We ran RPBE on L10 MnGa(101) surface (slab: large) and found that its E_ads(H) from RPBE is -0.13 eV, its E_ads(N) from RPBE is 0.12 eV and its ΔE_H* − ΔE_N* (RPBE) is -0.26 eV.
When Cr7Se12(10-1) surface (space group C2/m) (slab: large) is calculated with RPBE, the E_ads(H) from RPBE is 0.46 eV, the E_ads of OH (RPBE) is 0.32 eV and the RPBE adsorption energy of H relative to that of OH is 0.13 eV.
We ran RPBE on GdMgIn(11-21) surface (space group P-62m) and found that its E_ads(H) from RPBE is -0.74 eV, its E_ads of OH (RPBE) is -2.16 eV and its RPBE adsorption energy of H relative to that of OH is 1.41 eV.
When the (100) surface of Ni2Zn3Si (space group Fd-3m) is calculated with RPBE, the E_ads(H) from RPBE is -0.27 eV, the E_ads of CH3 (RPBE) is 0.95 eV and the RPBE adsorption energy of H relative to that of CH3 is -1.22 eV.
When the (0001) surface of MoIr3 (space group P63/mmc) is calculated with RPBE, the E_ads(H) from RPBE is -0.41 eV, the E_ads of OH (RPBE) is -0.15 eV and the RPBE adsorption energy of H relative to that of OH is -0.26 eV.
When RuPt8(001) surface (space group P4/nmm) is calculated with RPBE, the E_ads(H) from RPBE is -0.52 eV, the E_ads(O) from RPBE is 1.37 eV and the ΔE_H* − ΔE_O* (RPBE) is -1.89 eV.
When FeRh6Ga5(010) surface (space group Cmmm) is calculated with RPBE, the E_ads(H) from RPBE is -0.18 eV, the E_ads(S) from RPBE is -0.88 eV and the ΔE_H* − ΔE_S* (RPBE) is 0.70 eV.
We ran RPBE on Hf3BN2(010) surface (space group Immm) and found that its E_ads(H) from RPBE is -0.37 eV, its E_ads(N) from RPBE is -0.92 eV and its ΔE_H* − ΔE_N* (RPBE) is 0.55 eV.
We ran RPBE on Nd3Mg4Ga4(121) surface (space group Immm) and found that its E_ads(H) from RPBE is -0.42 eV.
We ran RPBE on ScMg2Ag(110) surface (space group Fm-3m) (slab: large) and found that its E_ads(H) from RPBE is -0.61 eV.